Computed values

Crystal & Symmetry & Functional & Result \\
\hline
tetragonal AuCuV$_{2}$ & P4mm & r²SCAN & states at the Fermi level per eV per atom of its element (V 3d) 0.19; states at the Fermi level per eV per atom of its element (Cu 3d) 0.022; states at the Fermi level per eV per atom of its element (Au 5d) 0.019 \\
Sc4NiRh2Au & R-3m & r²SCAN & states at the Fermi level per eV per atom of its element (Sc 3d) 0.49; states at the Fermi level per eV per atom of its element (Ni 3d) 0.52; states at the Fermi level per eV per atom of its element (Rh 4d) 0.39; states at the Fermi level per eV per atom of its element (Au 5d) 0.12 \\
tetragonal Cu$_{3}$MnPt$_{4}$ & I4/mmm & r²SCAN & states at the Fermi level per eV per atom of its element (Mn 3d) 0.22; states at the Fermi level per eV per atom of its element (Pt 5d) 0.38; states at the Fermi level per eV per atom of its element (Cu 3d) 0.21 \\
hexagonal AlC$_{2}$Cr$_{4}$In & P$\bar{6}$m2 & r²SCAN & states at the Fermi level per eV per atom of its element (Cr 3d) 0.61; states at the Fermi level per eV per atom of its element (In 5s) 0.025; states at the Fermi level per eV per atom of its element (In 5p) 0.33; states at the Fermi level per eV per atom of its element (Al 3p) 0.13; states at the Fermi level per eV per atom of its element (C 2p) 0.096 \\
monoclinic Ga$_{2}$SrZn$_{3}$ & C2/m & r²SCAN & states at the Fermi level per eV per atom of its element (Sr 4d) 0.40; states at the Fermi level per eV per atom of its element (Zn 3d) 0.011; states at the Fermi level per eV per atom of its element (Ga 4s) 0.028; states at the Fermi level per eV per atom of its element (Ga 4p) 0.52 \\
Ir2CoSi & Cmcm & r²SCAN & states at the Fermi level per eV per atom of its element (Ir 5d) 0.54; states at the Fermi level per eV per atom of its element (Co 3d) 0.76; states at the Fermi level per eV per atom of its element (Si 3p) 0.095 \\
LaSn2Bi3 & Pmc21 & r²SCAN+rVV10 & states at the Fermi level per eV per atom of its element (La 5d) 0.19; states at the Fermi level per eV per atom of its element (La 4f) 0.053; states at the Fermi level per eV per atom of its element (Sn 5s) 0.054; states at the Fermi level per eV per atom of its element (Sn 5p) 0.11; states at the Fermi level per eV per atom of its element (Bi 6s) 0.011; states at the Fermi level per eV per atom of its element (Bi 6p) 0.24 \\
cubic Ga$_{3}$GdRu & Pm$\bar{3}$m & r²SCAN & states at the Fermi level per eV per atom of its element (Gd 5d) 0.35; states at the Fermi level per eV per atom of its element (Gd 4f) 0.035; states at the Fermi level per eV per atom of its element (Ru 4d) 0.68; states at the Fermi level per eV per atom of its element (Ga 4s) 0.039; states at the Fermi level per eV per atom of its element (Ga 4p) 0.18 \\
monoclinic Ag$_{2}$Cr$_{2}$NiSe$_{6}$ & C2/m & r²SCAN & states at the Fermi level per eV per atom of its element (Ag 4d) 0.025; states at the Fermi level per eV per atom of its element (Ni 3d) 0.34; states at the Fermi level per eV per atom of its element (Cr 3d) 0.065; states at the Fermi level per eV per atom of its element (Se 4p) 0.14 \\
Sr2MgZn3Ga4 & P-4m2 & r²SCAN & states at the Fermi level per eV per atom of its element (Sr 4d) 0.46; states at the Fermi level per eV per atom of its element (Zn 3d) 0.015; states at the Fermi level per eV per atom of its element (Ga 4s) 0.049; states at the Fermi level per eV per atom of its element (Ga 4p) 0.60 \\
Ba2Pd4Ga3Si & P-4m2 & r²SCAN & states at the Fermi level per eV per atom of its element (Ba 5d) 0.53; states at the Fermi level per eV per atom of its element (Pd 4d) 0.25; states at the Fermi level per eV per atom of its element (Ga 4s) 0.073; states at the Fermi level per eV per atom of its element (Ga 4p) 0.61; states at the Fermi level per eV per atom of its element (Si 3p) 0.76 \\
D022-scandium trialuminide & - & r²SCAN & states at the Fermi level per eV per atom of its element (Sc 3d) 0.90; states at the Fermi level per eV per atom of its element (Al 3p) 0.26 \\
orthorhombic RhSi$_{2}$Y$_{3}$ & Pnma & r²SCAN & states at the Fermi level per eV per atom of its element (Y 4d) 0.49; states at the Fermi level per eV per atom of its element (Rh 4d) 0.41; states at the Fermi level per eV per atom of its element (Si 3p) 0.34 \\
TiCr2B4 & Immm & r²SCAN & states at the Fermi level per eV per atom of its element (Ti 3d) 0.59; states at the Fermi level per eV per atom of its element (Cr 3d) 1.22; states at the Fermi level per eV per atom of its element (B 2p) 0.093 \\
monoclinic NbNiO$_{4}$ & C2/m & r²SCAN+U & states at the Fermi level per eV per atom of its element (Ni 3d) 0.39; states at the Fermi level per eV per atom of its element (Nb 4d) 0.045; states at the Fermi level per eV per atom of its element (O 2p) 0.20 \\
rhombohedral Ba$_{4}$FN$_{2}$ & R$\bar{3}$m & r²SCAN+rVV10 & states at the Fermi level per eV per atom of its element (Ba 5d) 0.44; states at the Fermi level per eV per atom of its element (N 2p) 0.080; states at the Fermi level per eV per atom of its element (F 2p) 0.003 \\
orthorhombic Ag$_{6}$Ca$_{3}$Ga$_{5}$ & Pmmn & r²SCAN & states at the Fermi level per eV per atom of its element (Ca 3d) 0.33; states at the Fermi level per eV per atom of its element (Ag 4d) 0.063; states at the Fermi level per eV per atom of its element (Ga 4s) 0.048; states at the Fermi level per eV per atom of its element (Ga 4p) 0.56 \\
Sr2PtGeN & P21/m & r²SCAN & states at the Fermi level per eV per atom of its element (Sr 4d) 0.32; states at the Fermi level per eV per atom of its element (Pt 5d) 0.18; states at the Fermi level per eV per atom of its element (Ge 4s) 0.075; states at the Fermi level per eV per atom of its element (Ge 4p) 0.32; states at the Fermi level per eV per atom of its element (N 2p) 0.23 \\
DyRh2Ge2 & I4/mmm & r²SCAN & states at the Fermi level per eV per atom of its element (Dy 5d) 0.71; states at the Fermi level per eV per atom of its element (Rh 4d) 0.50; states at the Fermi level per eV per atom of its element (Ge 4s) 0.024; states at the Fermi level per eV per atom of its element (Ge 4p) 0.26 \\
orthorhombic NiSi$_{3}$Y & Cmmm & r²SCAN & states at the Fermi level per eV per atom of its element (Y 4d) 0.44; states at the Fermi level per eV per atom of its element (Ni 3d) 0.23; states at the Fermi level per eV per atom of its element (Si 3p) 0.14 \\
monoclinic B$_{4}$Fe$_{9}$Ir$_{3}$ & Pm & r²SCAN & states at the Fermi level per eV per atom of its element (Fe 3d) 0.59; states at the Fermi level per eV per atom of its element (Ir 5d) 0.47; states at the Fermi level per eV per atom of its element (B 2p) 0.13 \\
monoclinic AlSrZn$_{11}$ & C2/m & r²SCAN & states at the Fermi level per eV per atom of its element (Sr 4d) 0.53; states at the Fermi level per eV per atom of its element (Zn 3d) 0.006; states at the Fermi level per eV per atom of its element (Al 3p) 0.25 \\
Nb4AuC3 & P63/mmc & r²SCAN & states at the Fermi level per eV per atom of its element (Nb 4d) 0.74; states at the Fermi level per eV per atom of its element (Au 5d) 0.24; states at the Fermi level per eV per atom of its element (C 2p) 0.10 \\
hexagonal Ga$_{3}$MnRh$_{2}$Ti$_{3}$ & P$\bar{6}$2m & r²SCAN & states at the Fermi level per eV per atom of its element (Ti 3d) 0.63; states at the Fermi level per eV per atom of its element (Mn 3d) 0.39; states at the Fermi level per eV per atom of its element (Rh 4d) 0.50; states at the Fermi level per eV per atom of its element (Ga 4s) 0.014; states at the Fermi level per eV per atom of its element (Ga 4p) 0.30 \\